{"formula": "NdNi₂B₂C", "sg": "No. 139", "xc": "DFT-r2SCAN", "magnitude of CQ(B) [MHz]": 1.18, "max. NQR freq. (B) [MHz]": 0.588, "principal EFG component Vzz at the C site [×10²¹ V/m²]": -2.00, "EFG asymmetry (C)": 0.00}
{"formula": "Rb2NaBr3", "sg": "C2/c", "xc": "r²SCAN+rVV10", "magnitude of CQ(Na) [MHz]": 1.04, "max. NQR freq. (Na) [MHz]": 0.585}
{"formula": "Cs3RbCu2P2", "sg": "Pm", "xc": "r²SCAN+rVV10", "magnitude of CQ(Cu) [MHz]": 57.5, "max. NQR freq. (Cu) [MHz]": 28.8}
{"formula": "LaOs₄B₄", "sg": "No. 86", "xc": "DFT-r2SCAN", "magnitude of CQ(B) [MHz]": 1.37, "max. NQR freq. (B) [MHz]": 0.708}
{"formula": "Ba5Sb2AsO", "sg": "Cmc21", "xc": "r²SCAN+rVV10", "magnitude of CQ(O) [MHz]": 1.51, "max. NQR freq. (O) [MHz]": 0.442}
{"formula": "Co₄NiIr₄", "sg": "No. 139", "xc": "DFT-r2SCAN", "magnitude of CQ(Ni) [MHz]": 1.22, "max. NQR freq. (Ni) [MHz]": 0.610}
{"formula": "Sr₄Fe₃RuO₁₂", "sg": "No. 123", "xc": "r²SCAN+U", "magnitude of CQ(Ru) [MHz]": 18.0, "max. NQR freq. (Ru) [MHz]": 5.39}
{"formula": "CoNiPt", "sg": "No. 11", "xc": "DFT-r2SCAN", "magnitude of CQ(Ni) [MHz]": 2.55, "max. NQR freq. (Ni) [MHz]": 1.32}
{"formula": "TiTa₂Te₄", "sg": "No. 12", "xc": "DFT-r2SCAN", "magnitude of CQ(Ta) [MHz]": 368, "max. NQR freq. (Ta) [MHz]": 70.5}
{"formula": "(C₆H₁₀N₂)Br₂", "sg": "No. 2", "xc": "r²SCAN+rVV10", "magnitude of CQ(Br) [MHz]": 40.4, "max. NQR freq. (Br) [MHz]": 23.1}
{"formula": "Y₃Ir₂PdIn₂Sn", "sg": "No. 38", "xc": "DFT-r2SCAN", "magnitude of CQ(In) [MHz]": 68.3, "max. NQR freq. (In) [MHz]": 10.5, "principal EFG component Vzz at the Sn site [×10²¹ V/m²]": -7.78, "EFG asymmetry (Sn)": 0.54}
{"formula": "NiPt₂Cu", "sg": "No. 166", "xc": "DFT-r2SCAN", "magnitude of CQ(Cu) [MHz]": 10.8, "max. NQR freq. (Cu) [MHz]": 5.38}
{"formula": "MgGeSe₃", "sg": "No. 11", "xc": "r²SCAN+rVV10", "magnitude of CQ(Ge) [MHz]": 32.5, "max. NQR freq. (Ge) [MHz]": 5.39}
{"formula": "Ba₃YbInS₆", "sg": "No. 167", "xc": "r²SCAN+rVV10", "magnitude of CQ(In) [MHz]": 31.4, "max. NQR freq. (In) [MHz]": 5.21, "principal EFG component Vzz at the S site [×10²¹ V/m²]": 4.36, "EFG asymmetry (S)": 0.32, "magnitude of CQ(S) [MHz]": 7.32, "max. NQR freq. (S) [MHz]": 3.72}
{"formula": "CsMgVO₄", "sg": "No. 11", "xc": "DFT-r2SCAN", "magnitude of CQ(Mg) [MHz]": 7.17, "max. NQR freq. (Mg) [MHz]": 2.08, "principal EFG component Vzz at the V site [×10²¹ V/m²]": 4.85, "EFG asymmetry (V)": 0.19, "magnitude of CQ(V) [MHz]": 6.09, "max. NQR freq. (V) [MHz]": 1.30}
{"formula": "CaTi2Pt2", "sg": "I4/mmm", "xc": "DFT-r2SCAN", "magnitude of CQ(Ti) [MHz]": 20.1, "max. NQR freq. (Ti) [MHz]": 4.31}